C26H30I6N4S2 (P-1) was studied in r2SCAN+rVV10, where its formation energy relative to the convex hull equals 181 meV atom⁻¹, its cohesive energy (E_coh) equals 4.54 eV/atom, its crystallographic density Dx equals 2.45 g/cc and its ΔHf (incl. SOC) equals -0.062 eV/atom.
Cu2ZnGeTe4 (I-42m) was studied in r2SCAN + SOC (remark: The undoped crystal's own electrons and holes change the coefficient by 10 μV/K or more up to 10²⁰ per cm³ at 300 K, up to 10²⁰ at 600 K and up to 10²⁰ at 900 K, and the second set's often at heavier doping and lower temperature too. Those values, of which some even have their sign reversed, hang on the overlap, and on giving electrons and holes the same relaxation time. r2SCAN can close a real gap. HSE06 gives these bands a gap of 0.22 eV), where its undoped Seebeck coefficient at 300 K in the density-of-states scattering model equals -23 μV K⁻¹, its undoped Seebeck coefficient at 600 K in the density-of-states scattering model equals -32 μV K⁻¹ and its undoped Seebeck coefficient at 900 K in the density-of-states scattering model equals -25 μV K⁻¹.
Within HSE06, W2SiGe3 (Amm2) is found to have a bulk elastic modulus of 210 GPa.
Within PET-OMat-S (machine-learned potential), Ba2NiHg (R3m) is found to have a wavenumber of the lowest-lying optical phonon at the Brillouin zone centre (negative if imaginary) of 49.78 1/cm.
A (0001)-oriented surface of Ba2MnB6O12 (R-3) (Ba termination above B3O6) was studied in r2SCAN+U, where its scalar surface stress ½ Tr f (positive if tensile) equals 0.0 N/m.
Within r2SCAN, FrZn3F9 (P6/mmm) is found to have a visible light transmittance of a 10 nm film of 92 %, a spectral extent of optical hyperbolicity of 0.00 eV and an average interband ε₂ between 800 and 2500 nm of 2.8.
Within r2SCAN, Sr3Pt7B2 (R-3m) is found to have a reflectance at 450 nm of 49 %, a reflectance at 550 nm of 55 %, a reflectance at 633 nm of 61 % and a reflectance at 650 nm of 62 %.
Within r2SCAN with HSE06 band edges, a Be dopant on a B site (BeB) in KZn2(BO3)Cl2 (R32) (in the growth that favours it most) (remark: further charges may be stable) is found to have a formation energy in the +1 charge state with the Fermi level at the valence band maximum of 3.09 eV, a formation energy in the 0 charge state with the Fermi level at the valence band maximum of 2.21 eV and a formation energy in the -1 charge state with the Fermi level at the valence band maximum of 4.29 eV.
rubidium auride oxide (P6_3/mmc) was studied in r2SCAN, where its formation enthalpy equals -0.8 eV/atom.
SrAg2SnS4 (I222) (-0.8% uniaxial strain along [010]) was studied in HSE06, where its average volume per atom equals 24 Å^3/atom.
Within r2SCAN+rVV10, single-layer PdSe2 in contact with Cu(100) (remark: the sheet didn't stay whole) is found to have an unrelaxed W_sep of 1.977 J m⁻², an interlayer distance of 1.866 Å, a contact work function of 4.592 eV and a ΔE_vac on adding the sheet of 0.529 eV.
Within r2SCAN, Sr2Ag(AsO4)2 (C2/m) is found to have a mean net atomic charge of Ag from Bader analysis of 1.05 e, a mean net atomic charge of Sr from Bader analysis of 1.69 e, a mean net atomic charge of As from Bader analysis of 2.76 e and a mean net atomic charge of O from Bader analysis of -1.25 e.
Within HSE06, a Si dopant on an Al site complexed with a Ga dopant on an Al site (SiAl–GaAl) in theta-aluminum oxide is found to have a (+1/-1) charge transition level above the VBM of 5.79 eV and a (+1/-1) charge transition level below the CBM of 0.78 eV.
Within r2SCAN, InAl3As4 (P-43m) (remark: without LO-TO splitting) is found to have a maximum zone-center phonon frequency (no LO-TO splitting) of 368 1/cm.
Within r2SCAN, Mn2Pd9Au (P4/mmm) is found to have an elastic tensor component C11 of 207 GPa, an elastic tensor component C12 of 149 GPa, an elastic tensor component C13 of 144 GPa, an elastic tensor component C33 of 208 GPa, an elastic tensor component C44 of 76.9 GPa and an elastic tensor component C66 of 82.9 GPa.
Within HISS, Sb2SnSe5 (P1) (-1.6% biaxial strain in the (001) plane) is found to have a theoretical lowest direct bandgap of 2.536 eV.